Calculated properties

Calculations on hexagonal Zr₅Ge₃ [No. 193] with DFT (r2SCAN) yield a total spin moment of 0.00 μB per formula unit. With r2SCAN+rVV10, we obtain for trigonal MgBeSe₂ [No. 156] a total spin moment of 0.00 μB/formula unit. With r2SCAN+rVV10, we obtain for triclinic C₁₁H₉Br₃Cu₂N₂O₂ [No. 2] a net magnetic moment of 2.00 μB per formula unit. Calculations on monoclinic Cs₃Ga₂BTe₂S₄ [No. 15] with r2SCAN+rVV10 yield a net magnetic moment of 0.00 μB per formula unit. Calculations on monoclinic HfNb₃Se₂ [No. 8] with r2SCAN+rVV10 yield a total magnetization of 0.00 μB per formula unit. Calculations on Co6AgAl [R-3m] with DFT (r2SCAN) yield a magnetic moment per formula unit of 11.19 μB. With DFT-PBE, we obtain for tetragonal NaSiB [No. 129] a total spin moment of 0.00 μB per formula unit. Calculations on Co8S9Cl60 [P3] with DFT (r2SCAN) yield a net moment of 0.00 μB/formula unit. With DFT (r2SCAN), we obtain for tetragonal perovskite SrTaO₂N a magnetic moment per formula unit of 0.00 μB. Calculations on orthorhombic CaMgAl [No. 74] with DFT (r2SCAN) yield a magnetic moment per formula unit of 0.00 μB. Calculations on tetragonal Ba₃Sb [No. 139] with DFT (r2SCAN) yield a magnetic moment of 0.37 μB per formula unit. With DFT (r2SCAN), we obtain for monoclinic TiGeF₆ [No. 9] a net moment of 0.00 μB/formula unit.